Calculated properties

Nb2SiTe4 (P21/c), spin-paired calculation | r²SCAN+rVV10 | density 6.58 g/cm3 | cohesive energy per atom 4.62 eV/atom
Hf2SrBaO6 (Fm-3m) | SevenNet-0 (machine-learned potential) | E_f -3.41 eV/atom
K2Mn2V9O17 (P21/m) | r²SCAN+U (remark: the magnetic order is undecided) | maximum local moment m_max 4.01 Bohr magnetons | net magnetization 0.22 T | magnetic energy difference ΔE = E_other − E_FM (lowest-energy other order) -14 meV per magnetic atom
AuSn2 (Pa-3) | r2SCAN | density 9.56 g/cm3 | energy above the convex hull of competing phases 32 meV/atom | cohesive energy per atom 3.37 eV/atom | DOS at the Fermi level 0.60 per eV per atom; vs lab value: AuSn2 (Pbca): density 10.168 g/cm³ (296.9 K, specific gravity of alloy at this composition)
AlMnLiAs2 (P-4m2) | r2SCAN | theoretical bandgap 1.76 eV
Ta3CsTe3 (P21/m) | r²SCAN+rVV10 | density 8.18 g/cm3 | cohesive energy per atom 5.32 eV/atom | DOS at the Fermi level 0.499 per eV per atom
MnP-type iridium monosilicide | r2SCAN | DOS within ~0.2 eV of E_F 0.352 states/eV per atom
Ga3PN2 (I-4m2) | PBEsol (remark: doubtful) | DOS within ~0.2 eV of E_F 0.021 states/eV per atom
strontium chromate (SrCrO4) (I41/amd) | PBE | E_f -2.43 eV/atom; vs lab value: SrCrO4 (monoclinic, P21/c): formation enthalpy -2.479 eV/atom
AuLaO2 (R-3m) | HSE06 | theoretical bandgap 3.72 eV
Al3Rh (P-6m2) | vdW-DF2 | frequency of the lowest Γ-point optical mode (negative values denote imaginary frequencies) 83.99 cm⁻¹
MgV5O6 (R-3m) | r²SCAN+U | magnetic moment per atom 0.00 μ_B/atom